crystal; symmetry; system; functional; remark; result
Ba2Sn2Te; R-3m; -; the RPA on formation and cohesion (on r2SCAN's orbitals); -; RPA cohesive energy 3.72 eV per atom
Bi2 O2 Se3 Sr2; C2/m; substitutional Ni impurity at the Bi site; r2SCAN with HSE06 band edges; further charges may be stable; "(−1/−2) thermodynamic transition level above the valence band edge 1.33 eV; (−1/−2) thermodynamic transition level below the conduction band edge 0.36 eV"
Br2 Cl4 Cs2 Hf1; C2/m; -; vdW-DF2; without LO-TO splitting; highest phonon wavenumber at q = 0 (without LO–TO splitting) 290 cm^-1
C20H34N2NiO4P2S4; P-1; -; r2SCAN+rVV10; -; "energy above the convex hull 137 meV/atom; crystal binding energy relative to isolated atoms 4.45 eV per atom; crystallographic density Dx 1.53 g/cm^3"
Te2SeO7; Pmn21; -; r2SCAN+rVV10; -; "shortest Se–O distance 1.63 Å; shortest Te–O distance 1.90 Å"
SrVO2(SeO3)F; Pbca; S on F's site, in the growth that favours it most; r2SCAN with HSE06 band edges; further charges may be stable; "defect formation energy of the +2 charge state for EF at the valence band edge 1.62 eV; defect formation energy of the +1 charge state for EF at the valence band edge 3.43 eV; defect formation energy of the 0 charge state for EF at the valence band edge 5.97 eV; defect formation energy of the -1 charge state for EF at the valence band edge 8.25 eV"
Bi1 In1 Se3; R3m; Bi vacancy defect, at the allowed chemical potentials that minimize its formation energy; r2SCAN+rVV10 with HSE06 band edges; -; "defect formation energy of the +1 charge state for EF at the valence band edge 0.75 eV; defect formation energy of the 0 charge state for EF at the valence band edge 1.70 eV; defect formation energy of the -1 charge state for EF at the valence band edge 2.01 eV; defect formation energy of the -3 charge state for EF at the valence band edge 2.35 eV"
ZrTiSbP; P63mc; -; PBEsol+SOC; -; resistivity ρ at 300 K 34.0 μΩ cm
MgSnO3 (magnesium metastannate); I4/mcm; p-type transport; r2SCAN+SOC; -; "S (600 K, doping 1e+18 cm⁻³) 860 μV/K; S (600 K, doping 1e+19 cm⁻³) 661 μV/K; S (600 K, doping 1e+20 cm⁻³) 463 μV/K; S (600 K, doping 1e+21 cm⁻³) 263 μV/K"
Cl2 Hg3 O2; P21/c; mobile electrons; HSE06+SOC; -; "S (600 K, doping 1e+18 cm⁻³) -409 μV/K; S (600 K, doping 1e+19 cm⁻³) -218 μV/K; S (600 K, doping 1e+20 cm⁻³) -72 μV/K"
Al1 Ni1 Pd1 Pt1; Pmmm; -; r2SCAN; -; net spin moment 0.20 μ_B/atom
amorphous Al94Si6 oxynitride with 28% N; -; -; r2SCAN+rVV10; "a learned potential made the glass; this method failed its lab check; its conductivities tend to be low"; 600 K thermal conductivity by the Allen-Feldman (AF) method 1.85 W/(m K)